DFT results

[DFT-r2SCAN] Mo8Ta2W (C2/m, No. 12): calculated band gap in the presence of spin-orbit coupling = 0.00 eV
[DFT-r2SCAN] Au5Ni (C2/m, No. 12): calculated band gap in the presence of spin-orbit coupling = 0.00 eV
[DFT-r2SCAN] Zr6Pd5Pt (P-1): calculated band gap in the presence of spin-orbit coupling = 0.00 eV
[r2SCANh] Al3Cu4O32S8Sb (C2/m, No. 12): calculated band gap in the presence of spin-orbit coupling = 3.57 eV, mass per unit volume = 3.24 g/cm³, energy above the lowest-energy combination of other phases = 85 meV atom⁻¹
[DFT-HSE06] Al5LiMg2Te10 (I-4, No. 82): calculated band gap in the presence of spin-orbit coupling = 2.62 eV
[DFT-HSE06] S2SeSn6Te3 (C2/m, No. 12): calculated band gap in the presence of spin-orbit coupling = 0.08 eV
[DFT-r2SCAN] Ir4PdGa5 (P4/mmm): calculated band gap in the presence of spin-orbit coupling = 0.00 eV
[DFT-r2SCAN] MgPd7Te2 (I4/mmm, No. 139): calculated band gap in the presence of spin-orbit coupling = 0.00 eV
[DFT-r2SCAN] BiInNb6 (Pm-3, No. 200): calculated band gap in the presence of spin-orbit coupling = 0.00 eV
[r2SCAN+rVV10] NaCl-type terbium bismuthide (remark: 4f levels left out): calculated band gap in the presence of spin-orbit coupling = 0.00 eV
[r2SCAN+rVV10] Rb4YAc3S8 (R-3m): calculated band gap in the presence of spin-orbit coupling = 2.85 eV
[DFT-r2SCAN] Na2U2HfS6 (C2/m): calculated band gap in the presence of spin-orbit coupling = 0.00 eV
[DFT-r2SCAN] GeIrNi (Pnma, No. 62): calculated band gap in the presence of spin-orbit coupling = 0.00 eV
[HSE06+D3] TlGa15S16 (P3m1): calculated band gap in the presence of spin-orbit coupling = 2.11 eV, mass per unit volume = 4.32 g/cm³, energy above the lowest-energy combination of other phases = 38 meV atom⁻¹
[r2SCAN+rVV10] Au2Cs3I7 (I4/mmm, No. 139): calculated band gap in the presence of spin-orbit coupling = 0.00 eV
[DFT-r2SCAN] Ca2PdPtSn4 (Amm2, No. 38): calculated band gap in the presence of spin-orbit coupling = 0.00 eV
[DFT-HSE06] Ag2SnTe3 (Imm2, No. 44): calculated band gap in the presence of spin-orbit coupling = 0.00 eV; vs experimental value: Ag2SnTe3 (phase not stated): band gap 0.08 eV (electrical)